DFT results

## thiospinel NiFe$_{2}$S$_{4}$
r²SCAN results
energy above the hull (EAH): 67 meV per atom
cohesion energy: 4.16 eV/atom
total DOS at the Fermi energy: 0.39 per eV per atom
unrenormalized Sommerfeld coefficient γ$_{0}$: 6.37 mJ/(mol K²)
density: 4.75 g/cm³

## CoPt3Te8 (space group C2/m)
r²SCAN+rVV10 results
energy above the hull (EAH): 0.0 meV per atom
cohesion energy: 3.99 eV/atom
total DOS at the Fermi energy: 0.19 per eV per atom
unrenormalized Sommerfeld coefficient γ$_{0}$: 5.4 mJ/(mol K²)
density: 9.43 g/cm³
E$_{form}$ (SOC): -0.355 eV/atom

## NZP-type RbTi$_{2}$(PO$_{4}$)$_{3}$
r²SCAN results
vibrational entropy S$_{vib}$ at T = 50 K: 27 J/(mol K)
vibrational entropy S$_{vib}$ at T = 100 K: 83 J/(mol K)
vibrational entropy S$_{vib}$ at T = 200 K: 203 J/(mol K)
vibrational entropy S$_{vib}$ at T = 298 K: 308 J/(mol K)
vibrational entropy S$_{vib}$ at T = 600 K: 551 J/(mol K)
vibrational entropy S$_{vib}$ at T = 1000 K: 760 J/(mol K)

## C$_{4}$H$_{16}$B$_{2}$N$_{2}$ (space group P$\bar{1}$)
r²SCAN+rVV10 results
vibrational entropy S$_{vib}$ at T = 50 K: 22 J/(mol K)
vibrational entropy S$_{vib}$ at T = 100 K: 60 J/(mol K)
vibrational entropy S$_{vib}$ at T = 200 K: 127 J/(mol K)
vibrational entropy S$_{vib}$ at T = 298 K: 190 J/(mol K)
vibrational entropy S$_{vib}$ at T = 600 K: 365 J/(mol K)
vibrational entropy S$_{vib}$ at T = 1000 K: 559 J/(mol K)